DFT results

monoclinic PtPdY2 [P2_1/m, monoclinic] by r²SCAN -> unscreened plasma energy of free electrons 3.80 eV, least unscreened plasma energy over polarisations 3.14 eV, lowest plasmon 11.59 eV, plasmonic quality −ε1/ε2 at 633 nm 0.01, sunlight absorbed by an opaque piece 44 %, daylight through a 10 nm film 33 %
BaGaNbO5 [C2/c], electrons by r2SCAN + SOC -> Seebeck coefficient at 900 K (doping 1e+18 per cm³) -763 μV/K, Seebeck coefficient at 900 K (doping 1e+19 per cm³) -565 μV/K, Seebeck coefficient at 900 K (doping 1e+20 per cm³) -368 μV/K, Seebeck coefficient at 900 K (doping 1e+21 per cm³) -183 μV/K
P2/c GdTaO4(001) on Fm-3m NaCl(110) by r2SCAN+rVV10 with HSE06 band edges (remark: 4f levels left out) -> valence offset (film less substrate) 0.149 eV, conduction offset (film less substrate) -0.934 eV
triclinic Zn4Cu7Ir [P-1, triclinic] by r²SCAN -> nearest neighbours (Cu–Zn) 2.54 Å, nearest neighbours (Cu–Cu) 2.55 Å, nearest neighbours (Ir–Zn) 2.58 Å